r2SCAN meta-GGA gives TiW2CuCo8 [P3m1] a unit-cell volume (Z = 1) of 145.0 Å³.